Computed values

a GaAsSb (Sb content 50%)/InAlAs (In content 6.25%) heterostructure (substrate: In0.0625Al0.9375As(001)) was studied in HSE06+SOC, where its conduction band step from GaAs0.5Sb0.5 to In0.0625Al0.9375As equals -0.0324 eV, its valence band step from In0.0625Al0.9375As to GaAs0.5Sb0.5 equals 1.15 eV, its calculated band gap Eg of GaAs0.5Sb0.5 equals 0.853 eV and its calculated band gap Eg of In0.0625Al0.9375As equals 1.97 eV. Sb-121 Mossbauer data on Ca2LaSbN [P4/mmm, No. 123] was studied in DFT-r2SCAN, where its Sb IS vs. InSb equals 1.73 mm/s, its Sb quadrupole coupling constant equals -2.69 mm/s, its electric field gradient (EFG) Vzz at antimony nuclei equals 6.14 ×10²¹ V/m² and its η of the EFG at Sb equals 0.00.